Computed values

When Tl2HgPu3O12 (P-1) is calculated with r2SCAN+U, the net spin moment (with spin-orbit coupling) is 1.87 μB per formula unit.

When Pa₃CeK₄N₈ (R-3m) is calculated with DFT-r2SCAN, the net spin moment (with spin-orbit coupling) is 0.00 μB per formula unit.

When La4Mg7Sn6 (C2/m) is calculated with DFT-r2SCAN, the net spin moment (with spin-orbit coupling) is 0.48 μB per formula unit.

When U₃Pb₂S₈ (C2/m) is calculated with r2SCAN+rVV10, the net spin moment (with spin-orbit coupling) is 5.65 μB per formula unit.

We ran DFT-r2SCAN on Os₂SrRbO₈ (C2/m) and found that its net spin moment (with spin-orbit coupling) is 0.99 μB per formula unit.

When Ga₂Sr₅Sb (I4/mcm) is calculated with DFT-r2SCAN, the net spin moment (with spin-orbit coupling) is 2.28 μB per formula unit.

When SnIn₃Sc₁₂ (P4/mmm) is calculated with DFT-r2SCAN, the net spin moment (with spin-orbit coupling) is 8.20 μB per formula unit.

When AuLaBa₂ (P4mm) is calculated with DFT-r2SCAN, the net spin moment (with spin-orbit coupling) is 0.62 μB per formula unit.

We ran DFT-r2SCAN on AuNiBa₅ (C2/c) and found that its net spin moment (with spin-orbit coupling) is 0.57 μB per formula unit.

We ran DFT-r2SCAN on Sn₂GaBa₃O₉ (P-3m1) and found that its net spin moment (with spin-orbit coupling) is 1.00 μB per formula unit.

When AuAg₃Ba₈ (R-3m) is calculated with r2SCAN+rVV10, the net spin moment (with spin-orbit coupling) is 0.68 μB per formula unit.

When Bi₂AuSc₆ (P-62m) is calculated with DFT-r2SCAN, the net spin moment (with spin-orbit coupling) is 5.38 μB per formula unit.